Computed values

We ran HISS on triclinic PtCrF₆ (P1̄, #2) (spin-paired calculation) (remark: doubtful: it includes the strain energy of another functional's geometry) and found that its energy relative to the FM-initialized state is 2933 meV per Cr atom.